compound & symmetry & method & result \\
\hline
monoclinic Ga$_6$As$_5$Sb & Cm, #8 & GFN1-xTB (tight binding) & conventional cell volume 596.6 Å³; number of formula units Z 2 \\
VW2Si6 & C222 & PET-OMAD-S (machine-learned potential) & conventional cell volume (18 atoms) 234.7 Å³; volume per atom 13.04 Å³ \\
wurtzite cadmium(II) telluride & - & WC & conventional cell volume (4 atoms) 135.2 Å³; volume per atom 33.79 Å³ \\
CoVO4 & Cmcm & r²SCAN+U & conventional cell volume 255.1 Å³; number of atoms in the cell 24 \\
tetragonal ZrCuIn$_2$ & P4/mmm, #123 & hybrid DFT (HSE06) & conventional cell volume (4 atoms) 78.13 Å³ \\
triclinic Sc$_4$Ti$_3$O$_{12}$ & P-1, #2 & DFT (r2SCAN) & conventional cell volume 407.7 Å³; number of formula units Z 2 \\
monoclinic Zn$_4$Se$_2$STe & Cm, #8 & PET-MAD-S 1.6 (machine-learned potential) & conventional cell volume 373.7 Å³; number of formula units Z 2; volume per atom 23.35 Å³ \\
orthorhombic TiCo$_6$Pt$_5$ & Cmmm, #65 & SevenNet-l3i5 (machine-learned potential) & conventional cell volume 321.3 Å³; number of formula units Z 2; volume per atom 13.39 Å³ \\
orthorhombic MnFe$_3$ & Pmma, #51 & MEAM (force field) & conventional cell volume (8 atoms) 94.64 Å³; volume per atom 11.83 Å³ \\
orthorhombic K$_4$Nb$_2$S$_{11}$ & Pca2$_1$, #29 & revPBE & conventional cell volume (68 atoms) 2062 Å³; volume per atom 30.33 Å³ \\
trigonal Li$_2$TiN$_2$ & P-3m1, #164 & PET-MAD-S 1.6+D3(BJ) (machine-learned potential) & conventional cell volume 42.77 Å³; number of formula units Z 1 \\
orthorhombic WCo$_2$Ru & Cmcm, #63 & DFT (r2SCAN) & conventional cell volume (Z = 4) 199.0 Å³ \\
tetragonal Tl$_2$CuBr$_4$ & P4/mmm, #123 & DFT (r2SCAN) & conventional cell volume (Z = 1) 243.7 Å³ \\
Co4Ni & Immm & GAM & conventional cell volume 110.8 Å³; number of formula units Z 2 \\
hexagonal lanthanum tribromide & P6$_3$/m, #176 & DFT (r2SCAN) & conventional cell volume 254.4 Å³; number of atoms in the cell 8 \\
orthorhombic NaBaP$_3$O$_9$ & P2$_1$2$_1$2$_1$, #19 & BLYP & conventional cell volume 857.9 Å³; number of formula units Z 4 \\
Cd6S2Se3Te & P3m1 & r²SCAN+D4 & conventional cell volume (12 atoms) 340.5 Å³ \\
Ti2CO & P-3m1 & DFT (LDA) & conventional cell volume 114.5 Å³; number of atoms in the cell 12 \\
MgZn3S2Te2 & P3m1 & DFT-PBE & conventional cell volume 203.9 Å³; number of formula units Z 1; volume per atom 25.48 Å³ \\
hexagonal Ta$_2$RuN$_3$ & P-6, #174 & DFT (LDA) & conventional cell volume 65.09 Å³; number of atoms in the cell 6 \\
cubic AlVO$_4$ (aluminium orthovanadate) & F-43m, #216 & DFT (r2SCAN) & conventional cell volume (Z = 4) 503.9 Å³ \\
hexagonal MoCo$_2$ & P6$_3$/mmc, #194 & DFT-PBE & conventional cell volume 143.3 Å³; number of atoms in the cell 12 \\
tetragonal TaCuGa$_2$ & P4/mmm, #123 & r²SCAN+D3(BJ)-ATM & conventional cell volume (Z = 1) 57.65 Å³ \\
hexagonal Au$_2$C & P6$_3$/mmc, #194 & hybrid DFT (HSE06) & conventional cell volume 86.18 Å³; number of atoms in the cell 6 \\